Computed values

| Formula | Space group | Functional | Cell volume V (Z = 2) [Å³] | Volume per atom [Å³] |
|---|---|---|---|---|
| O9Ti2V4 | P-3c1 | PBE+U | 325.5 | 10.85 |